First-principles data

According to r2SCAN+rVV10, Cs$_5$Cr$_2$S$_6$ (space group #1) has a nearest neighbours (Cr–S) of 2.15 Å and a nearest neighbours (Cs–S) of 3.35 Å.
According to r2SCAN meta-GGA, Zr$_4$V$_2$In$_3$C$_3$ (space group #15) has a nearest neighbours (V–C) of 2.07 Å, a nearest neighbours (Zr–C) of 2.27 Å and a nearest neighbours (In–In) of 2.98 Å.
At the r2SCAN meta-GGA level, TaW$_5$Mo$_6$ (space group #71) shows a nearest neighbours (W–Mo) of 2.72 Å and a nearest neighbours (Ta–Mo) of 2.75 Å.
According to r2SCAN+U+rVV10, NiTeF$_2$ (space group #166) has a nearest neighbours (Ni–F) of 2.03 Å and a nearest neighbours (Te–Te) of 3.10 Å.
According to r2SCAN meta-GGA, YTa$_2$Ga$_2$ (space group #139) has a nearest neighbours (Ga–Ga) of 2.44 Å, a nearest neighbours (Ta–Ga) of 2.71 Å and a nearest neighbours (Y–Ga) of 3.09 Å.
According to r2SCAN meta-GGA, Ca$_5$In$_2$ (space group #166) has a nearest neighbours (Ca–In) of 3.23 Å and a nearest neighbours (Ca–Ca) of 3.52 Å.
At the r2SCAN meta-GGA level, CeFeGe$_3$ (space group #107) shows a nearest neighbours (Fe–Ge) of 2.27 Å and a nearest neighbours (Ce–Ge) of 3.10 Å.
At the r2SCAN+rVV10 level, C$_{14}$H$_{12}$N$_2$O$_{10}$Pd (space group #2) shows a nearest neighbours (H–O) of 0.98 Å, a nearest neighbours (H–C) of 1.08 Å, a nearest neighbours (C–O) of 1.22 Å, a nearest neighbours (N–C) of 1.34 Å and a nearest neighbours (Pd–O) of 1.99 Å.
At the r2SCAN meta-GGA level, PbZn(SeO$_4$)$_2$ (space group #148) shows a nearest neighbours (Se–O) of 1.65 Å, a nearest neighbours (Zn–O) of 2.09 Å and a nearest neighbours (Pb–O) of 2.88 Å.
According to r2SCAN meta-GGA, Mn$_2$Pt$_9$Zn (space group #123) has a nearest neighbours (Mn–Pt) of 2.75 Å, a nearest neighbours (Pt–Pt) of 2.75 Å and a nearest neighbours (Pt–Zn) of 2.75 Å.
At the r2SCAN meta-GGA level, Pd$_5$Cu$_2$Au (space group #71) shows a nearest neighbours (Pd–Cu) of 2.53 Å and a nearest neighbours (Au–Au) of 2.71 Å.
According to r2SCAN meta-GGA, La2Rh7 (space group P63/mmc) has a nearest neighbours (Rh–Rh) of 2.62 Å and a nearest neighbours (La–Rh) of 3.04 Å.